Simulation summary

tetragonal Sr<sub>2</sub>SiGeN<sub>4</sub> (I-4) by r²SCAN+D3(BJ) → unit cell volume (16 atoms) 216.6 Å³
trigonal BeZn<sub>2</sub>Te<sub>3</sub> (P3m1) by PBEsol → unit cell volume 155.6 Å³, number of formula units Z 1
orthorhombic BiPtI (Cmcm) by r²SCAN+rVV10 → unit cell volume (12 atoms) 341.6 Å³
tetragonal RbLiCl<sub>2</sub> (P4/nmm) by r²SCAN → unit cell volume 208.1 Å³, number of formula units Z 2, volume per atom 26.01 Å³
Au2CuAsO4 (P1) by PBEsol → unit cell volume 115.7 Å³, number of formula units Z 1
tetragonal TaNbO<sub>5</sub> (I4mm) by PBE → unit cell volume 267.7 Å³, number of atoms in the cell 14
monoclinic Cu<sub>3</sub>PSe<sub>3</sub>S (Cm) by HSEsol → unit cell volume (Z = 2) 307.0 Å³
K2S (Fm-3m) by PBE → unit cell volume 416.2 Å³, number of formula units Z 4
monoclinic Ba<sub>3</sub>Rh<sub>6</sub>ZnCd<sub>2</sub> (C2/m) by PET-OMat-S (machine-learned potential) → unit cell volume 621.1 Å³, number of formula units Z 2
trigonal Mg<sub>2</sub>SeI<sub>2</sub> (P-3m1) by SCAN+rVV10 → unit cell volume (Z = 1) 141.3 Å³, volume per atom 28.26 Å³
CaAg2SiSe4 (I222) by r²SCANh → unit cell volume (Z = 2) 391.8 Å³, volume per atom 24.49 Å³
trigonal Co<sub>5</sub>Pd (P-3m1) by CHGNet 0.3.0 (machine-learned potential) → unit cell volume (Z = 1) 71.33 Å³
tetragonal Rb<sub>3</sub>Mn<sub>4</sub>F<sub>12</sub> (P4/mmm) by r²SCAN+U → unit cell volume 286.1 Å³, number of formula units Z 1
orthorhombic DyTmAg<sub>2</sub>Se<sub>4</sub> (Cmm2) by r²SCAN → unit cell volume (16 atoms) 384.8 Å³
Pd2Cu3 (I4/mmm) by r²SCAN → unit cell volume (Z = 2) 128.8 Å³
SnGe (Imm2) by PBE → unit cell volume 479.5 Å³, number of atoms in the cell 16, volume per atom 29.97 Å³
orthorhombic Cs<sub>3</sub>SbO<sub>4</sub> (Imm2) by r²SCAN → unit cell volume 423.3 Å³, number of formula units Z 2
rhombohedral Pb<sub>2</sub>ZrTiO<sub>6</sub> (PZT 50/50) (R3m) by PBEsol → unit cell volume (hexagonal axes, 30 atoms) 399.5 Å³
tetragonal LaPtRhGe<sub>2</sub> (P4/nmm) by r²SCAN+SOC → unit cell volume 189.7 Å³, number of atoms in the cell 10
tetragonal CoNi<sub>5</sub>Al (I4mm) by PBEsol → unit cell volume 150.6 Å³, number of formula units Z 2
EuAl2H8 (C2/m) by r²SCAN → unit cell volume (22 atoms) 269.5 Å³
Rb2BaZn2S4 (P1) by r²SCAN → unit cell volume (18 atoms) 522.8 Å³
tetragonal LaRh<sub>2</sub>Ga<sub>2</sub> (I4/mmm) by r²SCAN → unit cell volume 188.2 Å³, number of atoms in the cell 10
γ-CuI (F-43m) by PET-OMat-S (machine-learned potential) → unit cell volume (Z = 4) 222.8 Å³
tetragonal IrRh<sub>2</sub>Zn (I-4m2) by SevenNet-0 (machine-learned potential) → unit cell volume (Z = 2) 113.5 Å³, volume per atom 14.19 Å³
rock salt cesium fluoride by r²SCAN+rVV10 → unit cell volume 210.6 Å³, number of formula units Z 4
rhombohedral Pb<sub>5</sub>I<sub>2</sub>F<sub>8</sub> (R3m) by r²SCAN+rVV10 → unit cell volume (hexagonal axes) 894.2 Å³, number of atoms in the cell 45, volume per atom 19.87 Å³
orthorhombic In<sub>4</sub>AlP<sub>4</sub>Sb (Imm2) by r²SCAN → unit cell volume 524.3 Å³, number of atoms in the cell 20
orthorhombic Cu<sub>3</sub>TaAs<sub>2</sub>I<sub>2</sub> (Cmm2) by PBEsol → unit cell volume 381.6 Å³, number of atoms in the cell 16
Ga7P4Sb3 (R3m) by PBEsol → unit cell volume (hexagonal axes) 989.8 Å³, number of formula units Z 3
Ba2Mg4InGa3 (P-4m2) by r²SCAN → unit cell volume (10 atoms) 269.3 Å³
tetragonal TiNbZn<sub>6</sub> (P4/mmm) by PET-OMat-S (machine-learned potential) → unit cell volume 121.5 Å³, number of formula units Z 1, volume per atom 15.19 Å³